[revPBE+D3] NaB3O5 (P21/c): unit-cell volume = 1219 Å³, number of formula units Z = 12
[r2SCAN+rVV10] Mo3CsTe3 (#176): cell volume V (Z = 2) = 408.9 Å³, volume per atom = 29.21 Å³
[r2SCAN+U] Mn4Sr7O15 (#14): unit cell volume = 681.2 Å³, number of atoms in the cell = 52
[LDA] MgSn3O4 (#38): volume of the conventional unit cell = 267.7 Å³, number of atoms in the cell = 16
[r2SCAN] rhodium oxyhydroxide (RhO(OH)) (#43): volume of the conventional unit cell (64 atoms) = 525.4 Å³, volume per atom = 8.210 Å³
[r2SCAN+U] Ni2Sr2O5 (#55): unit-cell volume (Z = 2) = 221.6 Å³, volume per atom = 12.31 Å³
[PBEsol] SnGe2Te6 (C2/c): volume of the conventional unit cell (36 atoms) = 1110 Å³
[LAK] Ge3Sn (#225): unit cell volume (16 atoms) = 349.7 Å³
[r2SCAN+rVV10] Pt2TeCl2 (#72): unit cell volume (20 atoms) = 497.6 Å³
[PBEsol] SbBi3 (#229): unit cell volume = 258.0 Å³, number of atoms in the cell = 8
[PET-MAD-S 1.6 (machine-learned potential)] In2PAs (P3m1): volume of the unit cell (4 atoms) = 108.2 Å³
[r2SCANh] cuprostibite (dicopper antimonide): cell volume V (Z = 2) = 96.90 Å³
[PBEsol] Ni2Co2Ta7Zr (#35): volume of the conventional unit cell = 369.7 Å³, number of atoms in the cell = 24
[r2SCAN+U] VCr2O4 (#109): unit cell volume (Z = 4) = 301.6 Å³, volume per atom = 10.77 Å³
[r2SCAN] NbPt7 (Fmmm): cell volume V (Z = 4) = 497.4 Å³
[PBEsol] Ti2ZrScP2 (#107): volume of the conventional unit cell (12 atoms) = 191.9 Å³